At the revTPSS level, Cr₂GeC MAX phase [P6₃/mmc] shows a spin moment of Cr of 0.85 μB.